First-principles data

We ran DFT (r2SCAN) on tetragonal dimagnesium titanate and found that its magnetic moment is 0.00 μB per formula unit.
When NiFe8 (I4/mmm) is calculated with DFT (r2SCAN), the net magnetic moment is 22.30 μB/formula unit.
We ran DFT (r2SCAN) on Pt3Zr3Sc2 (P63/mcm) and found that its total magnetic moment per formula unit is 0.00 μB.
We ran DFT (r2SCAN) on IrFe2Zr3 (P4/mmm) and found that its net magnetic moment per f.u. is 1.20 Bohr magnetons.
When PdTi3O (Pm-3m) is calculated with DFT (r2SCAN), the magnetic moment is 1.0 μB/formula unit.
When Sc5MnBi3 (P63/mcm) is calculated with DFT (PBE), the magnetic moment is 0.44 μB/formula unit.
When Al3Sr2O6 (I-43m) is calculated with DFT (r2SCAN), the total magnetic moment is 0.00 μB/formula unit.
When MnCr3 (P4/mmm) is calculated with DFT (r2SCAN), the magnetic moment per formula unit is 0.86 μB.
When VAgICl6 (P1) is calculated with r2SCAN+rVV10, the net magnetic moment is 1.00 μB/formula unit.
We ran DFT (r2SCAN) on PuCeBa2O6 (P21/c) and found that its total magnetic moment is 4.0 μB per formula unit.
We ran DFT (PBE) on MgGd3 (I4/mmm) and found that its magnetic moment is 0.00 μB per formula unit.
We ran r2SCAN+rVV10 on CuAu-type BiNa and found that its magnetic moment is 0.00 μB per formula unit.